crystal; symmetry; functional; remark; result
orthorhombic InTi3Zn2; #65; GGA-PBEsol; -; magnetic moment per formula unit 0.09 μB
cubic Ba12In3O4; #204; r²SCAN+rVV10; -; net magnetic moment 0.00 μB/formula unit
Ti2Nb2Co5Ni; P4/mmm; GGA-PBE; another spin order may be lower; magnetic moment 4.18 μB/formula unit
orthorhombic BeCaO5Y2; #33; r²SCAN; -; net moment per formula unit 0.00 μB
monoclinic In3Ni; #8; r²SCAN; -; net moment per formula unit 0.00 μB
monoclinic Hg3S2Se; #9; r²SCAN+rVV10; -; net moment 0.00 μB/formula unit
orthorhombic Mo2Se8TiV; #25; r²SCAN; another spin order may be lower; magnetic moment per formula unit 0.80 μB
tetragonal La2Ni2O5; #84; GGA-PBE; -; total magnetic moment 0.00 μB/formula unit
cubic Hf3Pt4ScSn4; #215; r²SCAN; -; net moment per formula unit 0.00 μB
rhombohedral B2BaO6Sn; #148; r²SCAN; -; total magnetic moment per formula unit 0.00 μ_B
tetragonal CoFe3NiPt; #99; r²SCAN; another spin order may be lower; magnetic moment per formula unit 11.77 μB
monoclinic Co4Rh3Ru5; #5; LAK; another spin order may be lower; net moment 8.07 μB/formula unit